Computed values

Pb2Sn2MgTe5 in R3m by HSE06 => unit cell volume (hexagonal axes, Z = 3) 956.8 Å³
Hg₆Se₂Te₃S in C2, #5 by PBEsol (remark: doubtful) => unit cell volume (24 atoms) 637.8 Å³